Simulation summary

Bi2GeS4 (space group Pnma) was studied in r2SCAN+rVV10, where its maximum phonon frequency equals 316 1/cm, its ⟨ωph⟩ equals 153 1/cm, its ΘD from the first moment of the phonon DOS equals 294 K, its widest gap in the phonon density of states equals 0 1/cm, its zero-point energy equals 28.5 meV per atom and its constant-volume specific heat (Cv, 298 K) equals 0.266 J g⁻¹ K⁻¹.
LuCuS2 (space group P3m1) was studied in DFT (r2SCAN), where its Cu quadrupolar coupling magnitude equals 8.54 MHz and its highest pure quadrupole resonance frequency of copper equals 4.27 MHz.
rock-salt AgBr (space group Fm-3m) was studied in DFT (r2SCAN), where its nearest-neighbour Ag–Br distance equals 2.89 Å.
Within MS1, MgCdSTe (space group R3m) is found to have a calculated smallest direct gap of 1.306 eV.